Simulation summary

Formula & Space group & Functional & Result \\
\hline
Au1 Gd1 Pd1 Si2 & I-4m2 & r2SCAN meta-GGA & Gd-site field-gradient asymmetry parameter 0.04; Pd-site field-gradient asymmetry parameter 0.01 \\
Li1 Mg1 Pb2 & P4/mmm & r2SCAN meta-GGA & Pb-site field-gradient asymmetry parameter 0.22 \\
Hf2TiPt9 & P4/mmm & r2SCAN meta-GGA & Hf-site field-gradient asymmetry parameter 0.00; electric field gradient (EFG) Vzz at titanium nuclei 0.25 ×10²¹ V/m²; Ti-site field-gradient asymmetry parameter 0.00 \\
Ba2 Ca9 Sr3 & Immm & r2SCAN meta-GGA & Ba-site field-gradient asymmetry parameter 0.15 \\
B12 Eu1 Na1 & Fm-3m & r2SCAN meta-GGA & B-site field-gradient asymmetry parameter 0.17; modulus of the boron nuclear quadrupole coupling e²Qq/h 1.42 MHz; highest zero-field quadrupole resonance frequency of the B nuclei 0.711 MHz \\
Au1 Ba6 Sr2 & Fm-3m & r2SCAN meta-GGA & Ba-site field-gradient asymmetry parameter 0.00 \\
Ga2 Pt9 Ta1 & P4/mmm & r2SCAN meta-GGA & Ta-site field-gradient asymmetry parameter 0.00; electric field gradient (EFG) Vzz at gallium nuclei 0.55 ×10²¹ V/m²; Ga-site field-gradient asymmetry parameter 0.00 \\
Sr2PtZn4Ge3 & P-4m2 & r2SCAN meta-GGA & Sr-site field-gradient asymmetry parameter 1; modulus of the strontium nuclear quadrupole coupling e²Qq/h 7.28 MHz; highest zero-field quadrupole resonance frequency of the Sr nuclei 1.11 MHz \\
Ba4 Nb3 O12 Y1 & Im-3m & r2SCAN meta-GGA & Nb-site field-gradient asymmetry parameter 0.00; modulus of the niobium nuclear quadrupole coupling e²Qq/h 96.3 MHz; highest zero-field quadrupole resonance frequency of the Nb nuclei 16.1 MHz \\
Ca1 Cs4 F12 Pb3 & Im-3m & r2SCAN meta-GGA & Pb-site field-gradient asymmetry parameter 0.00 \\
Ir1 Nb2 Pd1 & P4/mmm & r2SCAN meta-GGA & Nb-site field-gradient asymmetry parameter 0.00; highest zero-field quadrupole resonance frequency of the Nb nuclei 1.35 MHz; electric field gradient (EFG) Vzz at palladium nuclei -1.01 ×10²¹ V/m²; Pd-site field-gradient asymmetry parameter 0.00 \\
Be2 Cl6 K1 Li1 & R-3 & r2SCAN+rVV10 & Be-site field-gradient asymmetry parameter 0.00; modulus of the beryllium nuclear quadrupole coupling e²Qq/h 1.26 MHz; highest zero-field quadrupole resonance frequency of the Be nuclei 0.630 MHz; electric field gradient (EFG) Vzz at chlorine nuclei 9.10 ×10²¹ V/m²; Cl-site field-gradient asymmetry parameter 0.52; modulus of the chlorine nuclear quadrupole coupling e²Qq/h 18.0 MHz \\
Cl6 K4 Mn1 & Im-3m & r2SCAN+U+rVV10 & Cl-site field-gradient asymmetry parameter 0.00; modulus of the chlorine nuclear quadrupole coupling e²Qq/h 6.85 MHz; highest zero-field quadrupole resonance frequency of the Cl nuclei 3.43 MHz \\
Cu1 S4 Sb2 & Fd-3m & r2SCAN meta-GGA & S-site field-gradient asymmetry parameter 0.00; modulus of the sulfur nuclear quadrupole coupling e²Qq/h 7.94 MHz; highest zero-field quadrupole resonance frequency of the S nuclei 3.97 MHz \\
Mg3 Te4 Zn1 & P-43m & r2SCAN+rVV10 & Te-site field-gradient asymmetry parameter 0.00 \\
Al2 Pt3 Ta1 & P4/mmm & r2SCAN meta-GGA & Ta-site field-gradient asymmetry parameter 0.00; electric field gradient (EFG) Vzz at aluminum nuclei -0.56 ×10²¹ V/m²; Al-site field-gradient asymmetry parameter 0.00 \\
La2Y & Immm & r2SCAN meta-GGA & La-site field-gradient asymmetry parameter 0.72; Y-site field-gradient asymmetry parameter 0.05 \\
Sc2MgRh5Si2 & P4/mbm & r2SCAN meta-GGA & Si-site field-gradient asymmetry parameter 0.49 \\
Hf1 Ir1 Pt1 Zn1 & I-4m2 & r2SCAN meta-GGA & Hf-site field-gradient asymmetry parameter 0.00; electric field gradient (EFG) Vzz at zinc nuclei -0.71 ×10²¹ V/m²; Zn-site field-gradient asymmetry parameter 0.00 \\
CoMn2Te4 & Fd-3m & r2SCAN meta-GGA & Te-site field-gradient asymmetry parameter 0.00 \\
Fe3 Hf2 Ir1 & P63/mmc & r2SCAN meta-GGA & Hf-site field-gradient asymmetry parameter 0.00; electric field gradient (EFG) Vzz at iron nuclei -2.86 ×10²¹ V/m²; Fe-site field-gradient asymmetry parameter 0.48 \\
Mn1 Ru2 Ti1 & P4/mmm & r2SCAN meta-GGA & Ru-site field-gradient asymmetry parameter 0.90; modulus of the ruthenium nuclear quadrupole coupling e²Qq/h 14.7 MHz; highest zero-field quadrupole resonance frequency of the Ru nuclei 3.95 MHz \\
Hf1 Ti1 V4 & F-43m & r2SCAN meta-GGA & V-site field-gradient asymmetry parameter 0.61; modulus of the vanadium nuclear quadrupole coupling e²Qq/h 1.57 MHz; highest zero-field quadrupole resonance frequency of the V nuclei 0.323 MHz \\
F6 Pd1 Zr1 & Fm-3m & r2SCAN meta-GGA & F-site field-gradient asymmetry parameter 0.00 \\
Ir1 Nb1 Pt1 W1 & Pmmm & r2SCAN meta-GGA & Nb-site field-gradient asymmetry parameter 0.98; modulus of the niobium nuclear quadrupole coupling e²Qq/h 15.1 MHz; highest zero-field quadrupole resonance frequency of the Nb nuclei 2.30 MHz \\